Computed values

calcium yttrium silicide (CaY$_2$Si$_6$) in P6/mmm by r2SCAN meta-GGA -> ε″ (interband, 0.5 eV) 61, ε″ (interband, 0.75 eV) 55, ε″ (interband, 1 eV) 45, ε″ (interband, 1.25 eV) 39, ε″ (interband, 1.5 eV) 33, ε″ (interband, 2 eV) 15
potassium zinc iron fluoride (K$_3$ZnFe$_2$F$_9$) in C2 by r2SCAN+U -> largest sphere-integrated spin magnetic moment 3.43 μB, mean spin splitting ⟨ΔE$_s$⟩ of the filled bands (topmost 1 eV) 0.012 eV, mean spin splitting ⟨ΔE$_s$⟩ of the empty bands (lowest 1 eV) 0.036 eV, energy change from the most favourable altermagnetic order to the most favourable competing order 0.9 meV per magnetic atom
Ru(TeO$_3$)$_2$ in P2$_1$/c by r2SCAN meta-GGA -> stiffness coefficient c$_{46}$ 7.4 GPa
FrZnVP$_6$O$_{18}$ in P1 by r2SCAN+U -> average volume per atom 15.0 Å³ per atom
SrCa$_2$(TeO$_3$)$_3$ in P2$_1$ by r2SCAN meta-GGA -> electronic band gap at the r2SCAN level without SOC 3.78 eV
Mg-La-Y compound MgLaY, slab model of the (100) surface, about 8 Å thick, with In for the outermost Mg by HSE12s+SOC (remark: doubtful: this k-mesh is coarse for a metal) -> WF 3.37 eV
Bi$_2$InS$_4$F in C2/m by r2SCAN+rVV10 -> shortest In–S distance 2.52 Å, shortest Bi–S distance 2.69 Å, shortest Bi–F distance 2.80 Å
barium praseodymium cobalt sulfide (BaPr$_2$CoS$_5$) in I4/mcm by r2SCAN meta-GGA -> electron effective mass m$_n$* (density of states) 2.0 m_e, effective density of states in the conduction band at 300 K 7.2e+19 per cm³, energy of the next same-spin conduction band above the lowest conduction band 0.40 eV, m$_h$* 1.8 m_e, density of states effective mass of holes 3.6 m_e, effective density of states for holes at T = 300 K 1.7e+20 per cm³